First-principles data

germanium-III; PET-OMAD-S (machine-learned potential); unit cell volume 242.9 Å³; number of atoms in the cell 12; volume per atom 20.24 Å³
Gd2CoGe2 [C2/m]; r²SCAN; unit cell volume (Z = 4) 408.2 Å³; volume per atom 20.41 Å³